{"compound": "layered monoclinic germanium disulfide", "system": "V_S defect, site 4e at 0.33 0.03 0.8", "method": "r2SCAN+rVV10 with HSE06 band edges", "zero-phonon line (ZPL) for hole capture at q = -1 [eV]": 2.65, "relaxation energy for hole capture in charge state -1 [eV]": 0.70, "mean phonon energy E_ph for capture of a hole by the -1 charge state [meV]": 26, "lower bound on the Huang–Rhys factor S for hole capture in charge state -1": 26.8, "classical NMP hole-capture barrier (initial charge state -1) [eV]": 1.35, "peak emission energy E_em for hole capture at charge -1 (if radiative) [eV]": 1.95}
{"compound": "niobium pentoxide (Nb₂O₅)", "space_group": "P1", "system": "V_O defect, site 1a at 0.86 0.31 0.41", "method": "r2SCAN with HSE06 band edges", "remark": "further charges may be stable", "zero-phonon line (ZPL) for hole capture at q = +1 [eV]": 2.24, "relaxation energy for hole capture in charge state +1 [eV]": 0.89, "mean phonon energy E_ph for capture of a hole by the +1 charge state [meV]": 80, "lower bound on the Huang–Rhys factor S for hole capture in charge state +1": 11.1, "peak emission energy E_em for hole capture at charge +1 (if radiative) [eV]": 1.34}
{"compound": "double perovskite Ba₂YSbO₆", "space_group": "Fm3̄m", "system": "K_Ba defect", "method": "r2SCAN with HSE06 band edges", "remark": "further charges may be stable", "zero-phonon energy for electron capture at a centre of charge 0 [eV]": 5.12, "Franck–Condon shift for electron capture at charge 0 [eV]": 1.02, "average phonon energy for electron capture in charge state 0 [meV]": 51, "lower bound to the Huang-Rhys S factor for electron capture at a centre in charge state 0": 20.1, "classical energy barrier to non-radiative electron capture by the defect in charge state 0 [eV]": 4.12, "peak emission energy E_em for electron capture at charge 0 (if radiative) [eV]": 4.10}
{"compound": "SrZrF6", "space_group": "Cmme", "system": "interstitial Sr", "method": "r2SCAN with HSE06 band edges", "remark": "further charges may be stable", "zero-phonon line (ZPL) for hole capture at q = +1 [eV]": 6.90, "relaxation energy for hole capture in charge state +1 [eV]": 1.80, "mean phonon energy E_ph for capture of a hole by the +1 charge state [meV]": 48, "classical NMP hole-capture barrier (initial charge state +1) [eV]": 3.60, "peak emission energy E_em for hole capture at charge +1 (if radiative) [eV]": 5.09, "spectral width of the emission at room temperature (h⁺ capture, initial q = +1) [eV]": 0.81}
{"compound": "Bi₃TaO₇", "space_group": "P1̄", "system": "Oᵢ defect", "method": "r2SCAN with HSE06 band edges", "remark": "further charges may be stable", "zero-phonon energy for electron capture at a centre of charge 0 [eV]": 2.69, "Franck–Condon shift for electron capture at charge 0 [eV]": 1.20, "average phonon energy for electron capture in charge state 0 [meV]": 56, "classical energy barrier to non-radiative electron capture by the defect in charge state 0 [eV]": 0.47, "peak emission energy E_em for electron capture at charge 0 (if radiative) [eV]": 1.50, "luminescence band width at room temperature for capture of an electron by the defect with charge 0 [eV]": 0.69}
{"compound": "ScAl₇N₈", "space_group": "Cm", "system": "Al_N defect, site 4b at 0.03 0.26 0.18", "method": "DD-RSH-CAM", "remark": "further charges may be stable", "zero-phonon line (ZPL) for hole capture at q = +2 [eV]": 3.18, "relaxation energy for hole capture in charge state +2 [eV]": 0.77, "mean phonon energy E_ph for capture of a hole by the +2 charge state [meV]": 71, "lower bound on the Huang–Rhys factor S for hole capture in charge state +2": 10.8, "classical NMP hole-capture barrier (initial charge state +2) [eV]": 1.90, "peak emission energy E_em for hole capture at charge +2 (if radiative) [eV]": 2.41}
{"compound": "SrCaTeSe", "space_group": "R3m", "system": "V_Ca defect", "method": "r2SCAN+rVV10 with HSE06 band edges", "zero-phonon energy for electron capture at a centre of charge -1 [eV]": 1.61, "Franck–Condon shift for electron capture at charge -1 [eV]": 0.37, "average phonon energy for electron capture in charge state -1 [meV]": 18, "lower bound to the Huang-Rhys S factor for electron capture at a centre in charge state -1": 20.2, "classical energy barrier to non-radiative electron capture by the defect in charge state -1 [eV]": 1.03, "peak emission energy E_em for electron capture at charge -1 (if radiative) [eV]": 1.24}
{"compound": "CsKZrS3", "space_group": "C2/c", "system": "Tb on K's site", "method": "r2SCAN+rVV10 with HSE06 band edges", "remark": "further charges may be stable", "zero-phonon line (ZPL) for hole capture at q = +1 [eV]": 1.96, "relaxation energy for hole capture in charge state +1 [eV]": 0.54, "mean phonon energy E_ph for capture of a hole by the +1 charge state [meV]": 30, "lower bound on the Huang–Rhys factor S for hole capture in charge state +1": 17.8, "classical NMP hole-capture barrier (initial charge state +1) [eV]": 0.94, "peak emission energy E_em for hole capture at charge +1 (if radiative) [eV]": 1.42}